Q: What does r2SCAN+U give for the (001) surface of Na4FeO4 [P-1] (ending in Na over O, from the bulk band edges)?
A: The surface electron affinity χ is 2.81 eV.

Q: What does HSE give for PtSm2BaO5 [No. 127]?
A: The electronic dielectric constant is 4.77, the real part of the refractive index is 2.18, the birefringence is 0.067, the sub-bandgap reflectance is 0.138 and the clamped-ion polarisability is 17.6 Å³ per formula unit.

Task: estimate the PBE0 result for the niobium–oxygen complex (Nb_Zr–O_i) in m-zirconia (remark: Nb_Zr–O_i(+1) is lower with its parts further apart).
Answer: binding energy (Nb_Zr⁺¹ + O_i⁰ ⇌ (Nb_Zr–O_i)⁺¹, > 0 is attractive) -0.18 eV

Task: estimate the HSE result for orthorhombic indium tungstate.
Answer: calculated band gap 6.15 eV

Task: estimate the r2SCAN+rVV10 with HSE06 band edges result for strontium oxide (100) (Fm-3m) contacted by iron(110) (Im-3m) (remark: this method failed a lab check: a barrier's change between two metals on one substrate).
Answer: n-type Schottky barrier 1.63 eV and p-type Schottky barrier 3.15 eV

Task: estimate the BEEF-vdW result for PtY5Te4(110) surface [No. 139] (8.9-Å-thick slab) (remark: doubtful: it includes the strain energy of another functional's geometry).
Answer: specific surface energy 0.55 J/m^2

Task: estimate the r2SCAN with spin–orbit coupling result for holes in the valence band of ordered HgSn0.5Si0.5As2 [No. 82] (remark: The undoped crystal's own electrons and holes change the coefficient by 10 μV/K or more up to 10¹⁹ per cm³ at 300 K, up to 10²⁰ at 600 K and up to 10²⁰ at 900 K, and the second set's often at heavier doping and lower temperature too. Those values, of which some even have their sign reversed, hang on the gap, and on giving electrons and holes the same relaxation time. r2SCAN usually makes a gap too narrow).
Answer: peak τ-scaled power factor σS²/τ at 300 K under the constraint abs(S) ≥ 100 μV K⁻¹ 8.5 ×10¹⁰ W/(m K² s) and peak τ-scaled power factor σS²/τ at 600 K under the constraint abs(S) ≥ 100 μV K⁻¹ 30 ×10¹⁰ W/(m K² s)

Q: What does r²SCAN give for CsPdH3 [P63/mmc]?
A: The size of the Pd NMR quadrupolar coupling CQ is 140 MHz, the highest Pd NQR frequency is 42.0 MHz, the H-site Vzz is -0.41 ×10²¹ V/m², the asymmetry parameter of the electric field gradient at H is 0.37, the size of the H NMR quadrupolar coupling CQ is 0.029 MHz and the highest H NQR frequency is 0.024 MHz.

Q: What does r²SCAN give for Zr4CN [No. 109]?
A: The ΔHf is -1.04 eV per atom.

Q: What does r2SCAN+rVV10 give for Bi2Sc4AsTe [No. 10]?
A: The ε1 at 633 nm is 8.6 and the absorptive part ε2 of the complex permittivity for 633 nm light is 11.

Task: estimate the r²SCAN result for GaScTeO6 [No. 163].
Answer: √⟨u_c²⟩ of Sc at 298 K 0.061 Å, Sc RMS displacement ⊥ c at 298 K 0.066 Å, √⟨u_c²⟩ of Ga at 298 K 0.076 Å, Ga RMS displacement ⊥ c at 298 K 0.056 Å, √⟨u_c²⟩ of Te at 298 K 0.056 Å and Te RMS displacement ⊥ c at 298 K 0.049 Å

Q: What does r²SCAN give for SnSr2O2S2 [No. 12] (at 300 kelvin)?
A: The κL ∥ a (within one 100 nm grain) is 2.4 W/(m·K), the lattice thermal conductivity along the b axis within a single 100 nm grain is 3.3 W/(m·K) and the intragranular κ_lat along the c axis (grain size 100 nm) is 1.9 W/(m·K).

Q: What does r²SCAN give for Zn3Rh4Fe [No. 47]?
A: The Fe 3d PDOS at EF (states/eV/Fe atom) is 0.28, the Rh 4d PDOS at EF (states/eV/Rh atom) is 0.51 and the Zn 3d PDOS at EF (states/eV/Zn atom) is 0.019.

Q: What does OFR2 give for ZnHgPbTe3 [No. 107]?
A: The DOS near EF (about ±0.2 eV) is 0.517 states/eV per atom.

Task: estimate the r²SCAN result for Ga2Ni4Y2Sr [No. 12].
Answer: R(450 nm) 52 %, R(550 nm) 51 %, R(633 nm) 53 % and R(650 nm) 53 %

Q: What does r2SCAN+rVV10 give for CeLiCsCl6 [No. 163]?
A: The size of the Cl NMR quadrupolar coupling CQ is 6.66 MHz and the highest Cl NQR frequency is 3.53 MHz.

Q: What does revTPSS give for γ′-trinickel aluminide [No. 221] (ε_[001] = +1%, uniaxial)?
A: The magnetic moment per atom is 0.20 μB/atom.
In the lab, unstrained Ni3Al (Pm-3m) shows a saturation moment per atom of 0.0563 μB (magnetization measurement).

Q: What does r²SCAN give for calcium pyroniobate [No. 162]?
A: The total (electronic + ionic) dielectric constant is 6.2.
Experimentally, Ca2Nb2O7 (monoclinic, P21) has a static permittivity of 45 (constant strain, 33 component).

Task: estimate the HSE06 with spin–orbit coupling result for holes in the valence band of spinel magnesium scandium sulfide.
Answer: maximum S²σ/τ at 300 K 12 ×10¹⁰ W/(m K² s), maximum S²σ/τ at 600 K 35 ×10¹⁰ W/(m K² s) and maximum S²σ/τ at 900 K 55 ×10¹⁰ W/(m K² s)

Task: estimate the GGA-PBEsol result for Al5CoMn4 [No. 123].
Answer: current-weighted electron mean free path at 300 K 9.9 nm and magnitude of the current spin polarization 0.0 %

Task: estimate the HSE result for InYBaO4 [No. 29].
Answer: magnetic moment per atom 0.00 μB/atom

Task: estimate the r²SCAN result for Pt3PdCa2Si4 [No. 115].
Answer: ε1 at 633 nm -9.7 and absorptive part ε2 of the complex permittivity for 633 nm light 12

Q: What does r2SCAN with spin–orbit coupling give for mobile electrons in SnMg2F6 [No. 162]?
A: The thermopower at 600 K for a doping level of 1e+18 cm⁻³ is -678 μV K⁻¹, the thermopower at 600 K for a doping level of 1e+19 cm⁻³ is -480 μV K⁻¹, the thermopower at 600 K for a doping level of 1e+20 cm⁻³ is -291 μV K⁻¹ and the thermopower at 600 K for a doping level of 1e+21 cm⁻³ is -128 μV K⁻¹.

Task: estimate the HSE result for Lu2OS2 [No. 14] (pressure: 10 GPa).
Answer: calculated band gap 3.61 eV